Computed values

At the r2SCAN+rVV10 with HSE06 band edges level, the tetragonal HfO<sub>2</sub>(100)/cubic Gd<sub>2</sub>Sn<sub>2</sub>O<sub>7</sub>(110) interface, lattice match 2 (remark: 4f levels left out) shows a valence offset (film less substrate) of 0.289 eV and a conduction offset (film less substrate) of 2.04 eV.

According to r2SCAN+rVV10 with HSE06 band edges, the rhombohedral LaCuO<sub>2</sub>(01-12)/hexagonal YCuO<sub>2</sub>(11-22) interface, lattice match 2 has a valence offset (film less substrate) of -0.533 eV and a conduction offset (film less substrate) of -0.645 eV.

According to r2SCAN+rVV10 with HSE06 band edges, the tetragonal Cu<sub>2</sub>HgSiTe<sub>4</sub>(001)/orthorhombic Sc<sub>2</sub>S<sub>3</sub>(001) interface has a valence offset (film less substrate) of 1.04 eV and a conduction offset (film less substrate) of -0.20 eV.

According to r2SCAN+rVV10 with HSE06 band edges, the monoclinic MgGeO<sub>3</sub>(110)/SiC(110) (F-43m) interface has a valence offset (film less substrate) of -1.65 eV and a conduction offset (film less substrate) of 0.72 eV.

According to r2SCAN+rVV10 with HSE06 band edges, the InSe(0001) (P6<sub>3</sub>/mmc)/monoclinic SrSiO<sub>3</sub>(11-1) interface has a valence offset (film less substrate) of 2.58 eV and a conduction offset (film less substrate) of -2.76 eV.

According to r2SCAN+rVV10 with HSE06 band edges, F-43m ZnS(110) on F-43m CuI(110) has a valence offset (film less substrate) of -1.49 eV and a conduction offset (film less substrate) of -0.638 eV.

At the r2SCAN+rVV10 with HSE06 band edges level, F-43m BeSe(110) on I-42d CuAlS2(110) shows a valence offset (film less substrate) of -0.13 eV.

According to r2SCAN+rVV10 with HSE06 band edges, the hexagonal MoS<sub>2</sub>(0001)/orthorhombic YCrO<sub>3</sub>(110) interface has a valence offset (film less substrate) of 0.500 eV and a conduction offset (film less substrate) of -2.49 eV.

At the r2SCAN+rVV10 with HSE06 band edges level, the orthorhombic Sb<sub>2</sub>S<sub>3</sub>(100)/orthorhombic Sb<sub>2</sub>Se<sub>3</sub>(100) interface shows a valence offset (film less substrate) of -0.270 eV and a conduction offset (film less substrate) of 0.174 eV.

At the r2SCAN+rVV10 with HSE06 band edges level, the orthorhombic LaFeO<sub>3</sub>(110)/orthorhombic AlInN<sub>2</sub>(010) [wurtzite (10-10)] interface shows a valence offset (film less substrate) of -0.59 eV and a conduction offset (film less substrate) of 0.56 eV.

According to r2SCAN+rVV10 with HSE06 band edges, the trigonal BaSb<sub>2</sub>O<sub>6</sub>(11-20)/orthorhombic LaOS(201) interface has a valence offset (film less substrate) of -3.45 eV and a conduction offset (film less substrate) of -1.10 eV.

According to r2SCAN+rVV10 with HSE06 band edges, the tetragonal LaOCl(001)/tetragonal CuInSe<sub>2</sub>(101) interface has a valence offset (film less substrate) of -2.52 eV and a conduction offset (film less substrate) of 2.34 eV.

According to r2SCAN+rVV10 with HSE06 band edges, I4/mcm AgAuF4(112) on R-3m KErTe2(0001) (remark: 4f levels left out) has a valence offset (film less substrate) of -2.09 eV and a conduction offset (film less substrate) of -1.44 eV.

At the r2SCAN+rVV10 with HSE06 band edges level, the cubic ZnSe(100)/monoclinic HfSe<sub>3</sub>(001) interface shows a valence offset (film less substrate) of 0.484 eV and a conduction offset (film less substrate) of 2.00 eV.

According to r2SCAN+rVV10 with HSE06 band edges, I4/mmm Ba2PbO4(001) on Pm-3m SrZrO3(100) has a valence offset (film less substrate) of -0.0993 eV and a conduction offset (film less substrate) of -2.54 eV.

According to r2SCAN+rVV10 with HSE06 band edges, the hexagonal Al<sub>5</sub>C<sub>3</sub>N(0001)/tetragonal NbO<sub>2</sub>(100) interface has a valence offset (film less substrate) of 0.248 eV and a conduction offset (film less substrate) of 1.03 eV.

According to r2SCAN+rVV10 with HSE06 band edges, the monoclinic Ga<sub>2</sub>O<sub>3</sub>(100)/cubic SrS(100) interface has a valence offset (film less substrate) of -2.05 eV and a conduction offset (film less substrate) of -1.30 eV.

At the r2SCAN+rVV10 with HSE06 band edges level, the tetragonal Mg<sub>2</sub>NF(001)/cubic KMnF<sub>3</sub>(100) interface shows a valence offset (film less substrate) of 0.291 eV and a conduction offset (film less substrate) of -1.11 eV.

According to r2SCAN+rVV10 with HSE06 band edges, the cubic CaS(100)/cubic Co<sub>3</sub>O<sub>4</sub>(100) interface has a valence offset (film less substrate) of 0.32 eV and a conduction offset (film less substrate) of 0.52 eV.

According to r2SCAN+rVV10 with HSE06 band edges, the tetragonal Cs<sub>2</sub>HgO<sub>2</sub>(101)/monoclinic Ga<sub>2</sub>Se<sub>3</sub>(010) interface has a valence offset (film less substrate) of -0.09 eV and a conduction offset (film less substrate) of 1.27 eV.

According to r2SCAN+rVV10 with HSE06 band edges, the cubic ThO<sub>2</sub>(111)/hexagonal CdS(10-10) interface has a valence offset (film less substrate) of -1.28 eV and a conduction offset (film less substrate) of 2.56 eV.

At the r2SCAN+rVV10 with HSE06 band edges level, the orthorhombic AgCu<sub>2</sub>PS<sub>4</sub>(110)/tetragonal SnO<sub>2</sub>(100) interface shows a valence offset (film less substrate) of 2.75 eV and a conduction offset (film less substrate) of 2.39 eV.

At the r2SCAN+rVV10 with HSE06 band edges level, the monoclinic Ga<sub>2</sub>O<sub>3</sub>(100)/cubic CdS(100) interface shows a valence offset (film less substrate) of -1.91 eV and a conduction offset (film less substrate) of 0.148 eV.

According to r2SCAN+rVV10 with HSE06 band edges, the cubic ZnAl<sub>2</sub>O<sub>4</sub>(110)/cubic MgAl<sub>2</sub>O<sub>4</sub>(110) interface has a valence offset (film less substrate) of 0.51 eV and a conduction offset (film less substrate) of -0.72 eV.